Calculated properties

crystal & symmetry & functional & result \\
\hline
KZnUTe3 & P21/m, no. 11 & r2SCAN+rVV10 & magnetisation 0.17 T \\
Cu6GaO8 & Fm-3m, no. 225 & r²SCAN & states at the Fermi level 0.045 per eV per atom \\